Cu2RhS4 (space group Imma) by HSE06 → computed bandgap energy 0.00 eV
SnNb2F11 (space group Ibam) by HSE06 → computed bandgap energy 0.00 eV